DFT results

Within LDA, YMoN3 in #40 is found to have a unit cell volume of 280.8 Å³, a number of formula units Z of 4 and a volume per atom of 14.04 Å³.
KNa2ZnH5 in #71 was studied in AM05, where its unit cell volume equals 234.8 Å³, its number of formula units Z equals 2 and its volume per atom equals 13.04 Å³.
PtPdNiAl in #47 was studied in HSE, where its unit cell volume equals 54.95 Å³ and its number of atoms in the cell equals 4.
V6Ga2H in #115 was studied in r²SCAN, where its unit cell volume equals 114.3 Å³ and its number of atoms in the cell equals 9.
ordered TiGe0.25Si0.75 in #146 was studied in MACE-MPA-0 (machine-learned potential), where its unit cell volume (hexagonal axes, 24 atoms) equals 368.2 Å³.
Na2TeBr3Cl3 in #8 was studied in r²SCAN, where its unit cell volume equals 557.4 Å³, its number of formula units Z equals 2 and its volume per atom equals 30.96 Å³.
Al3Ga3S6TeSe2 in #8 was studied in PET-OMAD-S (machine-learned potential), where its unit cell volume (Z = 2) equals 687.1 Å³.
Within r2SCAN+rVV10, TlBiSe2 in #166 is found to have a unit cell volume (hexagonal axes, 12 atoms) of 353.8 Å³.
TaZrC2 in #123 was studied in GGA-PBE, where its unit cell volume (Z = 1) equals 47.68 Å³.
Within EAM (force field), ZrPd4Al3 in #166 (remark: doubtful: it relaxed to a cell whose proportions differ from the given one's by over 8%) is found to have a unit cell volume (hexagonal axes) of 410.8 Å³, a number of formula units Z of 3 and a volume per atom of 17.11 Å³.
Within r²SCAN, Ba2BiPdO6 in #12 is found to have a unit cell volume of 323.2 Å³ and a number of formula units Z of 2.
Within GGA-PBEsol, Mg2Cd2Se3S in #1 is found to have a unit cell volume of 203.9 Å³, a number of formula units Z of 1 and a volume per atom of 25.49 Å³.